Q: What does r²SCAN give for Na3BiMg2O6 (C2/m) (at 600 K)?
A: The lattice thermal conductivity (a) is 3.5 W/(m K), the lattice thermal conductivity (b) is 3.2 W/(m K) and the lattice thermal conductivity (c) is 2.3 W/(m K).

Q: What does r2SCAN+U+rVV10 give for monoclinic SnMoO2 (P2/c, no. 13) (T = 600 K) (remark: metallic, and in good metals electrons carry most of the heat; the lattice part leaves out scattering by electrons, so may be too high)?
A: The lattice thermal conductivity is 3.2 W/(m K), the isotopically pure lattice thermal conductivity is 3.2 W/(m K), the lattice thermal conductivity in 100 nm grains is 2.8 W/(m K), the lattice thermal diffusivity is 1.2 mm²/s, the isochoric heat capacity is 2.62 MJ/(m³ K) and the heat capacity weighted anharmonic linewidth percent of frequency is 4.3.